formula	space group	functional	remark	result
BaCaSn	Pnma, no. 62	r²SCAN	-	total magnetic moment 0.00 μB per formula unit
Tm4MgS7	P63	r²SCAN	4f moments left out	net magnetic moment 0.00 μB/formula unit
HfP	Fm-3m, no. 225	r2SCAN+rVV10	-	magnetic moment 0.00 μB/formula unit
CdZnAsI	Pna21, no. 33	r2SCAN+rVV10	-	magnetic moment 0.00 μB/formula unit
TlSbO3	R-3, no. 148	r²SCAN	-	total spin moment 0.00 μB/formula unit
LaCuO3	Im-3, no. 204	r²SCAN	-	net magnetic moment 0.00 μB per formula unit
PbCu2O2	C2/c, no. 15	r²SCAN	-	total spin moment 0.00 μB per formula unit
ZrNiGe	P63mc, no. 186	r²SCAN	-	total magnetic moment 0.00 μB per formula unit
Ni4Al2Ti9O25	P21/m, no. 11	r²SCAN	-	net magnetic moment 0.00 μB/formula unit
FeCuGe	Cmcm, no. 63	HSEsol	-	net moment m per formula unit 0.00 Bohr magnetons
K3PdP2I	Cmmm, no. 65	r2SCAN+rVV10	-	magnetic moment per formula unit 0.00 μB
Gd5Y3O12	I212121, no. 24	r²SCAN	-	magnetic moment 7.0 μB per formula unit